DFT results

MS1 gives Al$_4$InN$_3$As$_2$ in I$\bar{4}$m2, No. 119 a unit cell volume (Z = 2) of 304.7 Å³ and a volume per atom of 15.24 Å³. r2SCAN predicts that Ag$_2$Te$_2$S in C2/m, No. 12 has a volume of the conventional unit cell (Z = 4) of 547.2 Å³. PBEsol gives SnAgCu$_2$ in Fm$\bar{3}$m, No. 225 a cell volume (16 atoms) of 245.1 Å³. MACE-MPA-0 (machine-learned potential) gives BaZnOS in Cmcm a cell volume V (Z = 4) of 323.8 Å³. r²SCAN+rVV10 gives PtTe4 in C2/m a volume of the unit cell of 266.4 Å³ and a number of atoms in the cell of 10. BEEF-vdW gives monoclinic copper monoxide in C2/c, No. 15 a unit-cell volume (Z = 4) of 91.76 Å³. r2SCAN predicts that NaLiMnO2 in P-4m2 has a cell volume (Z = 1) of 65.30 Å³. PET-OMat-S (machine-learned potential) predicts that manganese monoselenide in R$\bar{3}$m, No. 166 has a cell volume V (hexagonal axes, Z = 3) of 119.6 Å³. SevenNet-l3i5 (machine-learned potential) predicts that CuNi$_3$Fe$_2$ in P4/mmm, No. 123 has a volume of the unit cell (6 atoms) of 68.97 Å³. PET-OMat-S (machine-learned potential) gives La2IrPd in Amm2 a cell volume V (Z = 2) of 199.2 Å³. PET-OMAD-S (machine-learned potential) gives PbSnTeSe in P1, No. 1 a unit cell volume of 242.3 Å³ and a number of formula units Z of 2. r2SCAN gives Ni$_6$ScGe$_4$ in P$\bar{6}$m2, No. 187 a unit cell volume (Z = 1) of 143.4 Å³. Stillinger-Weber (force field) gives ZnCd$_2$S$_2$Te in P3m1, No. 156 a cell volume (6 atoms) of 154.4 Å³. HSE06 predicts that Al$_3$Ga$_2$SbP$_4$ in Cm, No. 8 has a conventional cell volume of 437.4 Å³ and a number of atoms in the cell of 20. r2SCAN predicts that ZnPtIrZr in I$\bar{4}$m2, No. 119 has a unit cell volume of 127.2 Å³ and a number of atoms in the cell of 8. r²SCAN+U predicts that WCu$_2$O$_4$ in I4$_1$/a, No. 88 has a conventional cell volume of 669.5 Å³, a number of formula units Z of 4 and a volume per atom of 23.91 Å³.